Computed values

Al6IrRuFe4 [I4/mmm] by HSE06 (remark: doubtful) -> mean atomic volume 13.2 Å^3/atom
C17H13FN2OS [P-1] by r2SCAN+rVV10 -> C 2p orbital occupancy per atom 2.7, mean energy of the filled carbon 2p states measured from the valence band edge -5.18 eV, H 1s orbital occupancy per atom 0.7, mean energy of the filled hydrogen 1s states measured from the valence band edge -6.07 eV, O 2p orbital occupancy per atom 4.6, mean energy of the filled oxygen 2p states measured from the valence band edge -3.70 eV